Zn2SnO4 (P4122), Zn vacancy, site 4a at 0 0.22 0 by hybrid DFT (HSE06) → PL FWHM (300 K, electron capture, initial charge -1) 0.65 eV
rhombohedral ordered Ba$_{1.5}$Sr$_{0.5}$ZnWO$_{6}$ (R3m), K dopant on a Ba site, 3a position with (x, y, z) = (0, 0, 0.25) by r2SCAN with HSE06 band edges → PL FWHM (300 K, electron capture, initial charge 0) 0.69 eV
K2NiF4-type Ba$_{2}$SnO$_{4}$, O vacancy, on the 4e position, fractional coordinates 0, 0, 0.16 by r2SCAN with HSE06 band edges (remark: further charges may be stable) → FWHM at 300 K of the luminescence from hole capture by a centre of charge +1 0.58 eV
Lu6WO12 (R-3), Zr on Lu's site by r2SCAN with HSE06 band edges (remark: further charges may be stable) → FWHM at 300 K of the luminescence from hole capture by a centre of charge 0 0.64 eV
Ca4GeN4 (P21/c), Ca vacancy, site 4e at 0.35 0.66 0.23 by r2SCAN with HSE06 band edges → PL FWHM (300 K, electron capture, initial charge -1) 0.51 eV
Mg3TeSe2 (Cc), F on Se's site, site 4a at 0.39 0.25 0.63 by r2SCAN+rVV10 with HSE06 band edges → FWHM at 300 K of the luminescence from hole capture by a centre of charge 0 0.61 eV
K2NiF4-type Ca$_{2}$SiO$_{4}$, Ca vacancy by r2SCAN with HSE06 band edges → PL FWHM (300 K, electron capture, initial charge -1) 0.76 eV
15R-ZnS, S vacancy, 3a position with (x, y, z) = (0, 0, 0.58) by r2SCAN with HSE06 band edges → FWHM at 300 K of the luminescence from hole capture by a centre of charge +1 0.59 eV
rhombohedral Ca$_{8}$AsP$_{3}$I$_{4}$ (R-3m), Ca vacancy, on the 6c site with fractional coordinates (0, 0, 0.27) by r2SCAN+rVV10 with HSE06 band edges → PL FWHM (300 K, electron capture, initial charge -1) 0.33 eV
LiNbO3-type ZnGeO$_{3}$ (R3c), O self-interstitial by r2SCAN with HSE06 band edges → PL FWHM (300 K, electron capture, initial charge +1) 0.78 eV
tetragonal Mg$_{2}$TiO$_{4}$ (P4$_{1}$22), F dopant on an O site, on the 8d position, fractional coordinates 0.03, 0.26, 0.75 by r2SCAN with HSE06 band edges (remark: further charges may be stable) → FWHM at 300 K of the luminescence from hole capture by a centre of charge 0 0.72 eV
rhombohedral BaTiO$_{3}$, Ba self-interstitial by hybrid DFT (HSE06) → FWHM at 300 K of the luminescence from hole capture by a centre of charge +1 0.67 eV
trigonal ordered MgTe$_{0.5}$Se$_{0.5}$ (P3m1), Gd dopant on a Mg site, 1a position with (x, y, z) = (0, 0, 0) by r2SCAN+rVV10 with HSE06 band edges (remark: further charges may be stable) → FWHM at 300 K of the luminescence from hole capture by a centre of charge 0 0.31 eV
sapphire (Al$_{2}$O$_{3}$), Mg dopant on an Al site by hybrid DFT (HSE06) (remark: further charges may be stable) → PL FWHM (300 K, electron capture, initial charge 0) 0.81 eV
tetragonal GeS$_{2}$ (P4$_{2}$/nmc), Ni dopant on a Ge site by r2SCAN+rVV10 with HSE06 band edges (remark: further charges may be stable) → PL FWHM (300 K, electron capture, initial charge 0) 0.29 eV
Sr5SeS4 (C2/m), S vacancy, site 4i at 0.4 0 0.1 by r2SCAN+rVV10 with HSE06 band edges (remark: further charges may be stable) → PL FWHM (300 K, electron capture, initial charge +2) 0.39 eV
La2Pd2O5 (P42/m), C on O's site, site 8k at 0.2 0.59 0.24 by r2SCAN with HSE06 band edges → PL FWHM (300 K, electron capture, initial charge +2) 0.35 eV
monoclinic BaSi(PO$_{4}$)$_{2}$ (C2/m), N dopant on an O site, Wyckoff position 8j (0.02, 0.25, 0.33) by r2SCAN with HSE06 band edges (remark: further charges may be stable) → PL FWHM (300 K, electron capture, initial charge 0) 0.90 eV
ZnAs2O4 (P21/c), N on O's site, site 4e at 0.39 0.63 0.08 by r2SCAN+rVV10 with HSE06 band edges → PL FWHM (300 K, electron capture, initial charge 0) 0.58 eV
YBS3O12 (C2/c), interstitial O by r2SCAN with HSE06 band edges → FWHM at 300 K of the luminescence from hole capture by a centre of charge -2 0.81 eV
orthorhombic Li$_{2}$Mg$_{2}$(SO$_{4}$)$_{3}$ (Pbcn), Li vacancy by r2SCAN with HSE06 band edges (remark: further charges may be stable) → PL FWHM (300 K, electron capture, initial charge 0) 0.88 eV
tetragonal ordered Hg$_{0.5}$Zn$_{0.5}$Te (P-4m2), Hg self-interstitial by r2SCAN+rVV10 with HSE06 band edges (remark: further charges may be stable) → FWHM at 300 K of the luminescence from hole capture by a centre of charge 0 0.26 eV
rhombohedral AgTaO$_{3}$ (R-3c), O vacancy by r2SCAN with HSE06 band edges (remark: further charges may be stable) → FWHM at 300 K of the luminescence from hole capture by a centre of charge 0 0.52 eV
Al4TiO8 (C2/m), Nb on Ti's site by r2SCAN with HSE06 band edges (remark: further charges may be stable) → FWHM at 300 K of the luminescence from hole capture by a centre of charge 0 0.61 eV
MgCoBO4 (Pnma), O vacancy, site 4c at 0.05 0.25 0.74 by r2SCAN with HSE06 band edges → FWHM at 300 K of the luminescence from hole capture by a centre of charge 0 0.54 eV
monoclinic PdSeO$_{3}$ (P2$_{1}$/m), Pd self-interstitial by r2SCAN+rVV10 with HSE06 band edges → PL FWHM (300 K, electron capture, initial charge +1) 0.38 eV
benitoite-type BaO9Si3Sn, oxygen vacancy, site 6k at 0.42 0.28 0.25 by r2SCAN with HSE06 band edges (remark: further charges may be stable) → PL FWHM (300 K, electron capture, initial charge +2) 0.82 eV
monoclinic ordered Sc$_{0.25}$Ga$_{0.75}$N (Cm), Sc vacancy by r2SCAN with HSE06 band edges (remark: further charges may be stable) → FWHM at 300 K of the luminescence from hole capture by a centre of charge -1 0.34 eV
orthorhombic NaRhZrO$_{4}$ (Imma), Na-on-Rh antisite by r2SCAN with HSE06 band edges (remark: further charges may be stable) → PL FWHM (300 K, electron capture, initial charge -1) 0.59 eV
monoclinic RbTi$_{2}$Br$_{9}$ (P2/c), Ti self-interstitial by r2SCAN+rVV10 with HSE06 band edges (remark: further charges may be stable) → FWHM at 300 K of the luminescence from hole capture by a centre of charge +1 0.23 eV
cubic Mg$_{6}$ZrO$_{8}$ (Fm-3m), O self-interstitial by r2SCAN with HSE06 band edges (remark: further charges may be stable; The perfect crystal gains by a distortion that a defect or a carrier set off in another calculation, so it is probably unstable at 0 K, and these numbers are for the undistorted form) → FWHM at 300 K of the luminescence from hole capture by a centre of charge -2 0.81 eV
tetragonal scheelite BiVO$_{4}$, Ce dopant on a Bi site by r2SCAN with HSE06 band edges → FWHM at 300 K of the luminescence from hole capture by a centre of charge 0 0.51 eV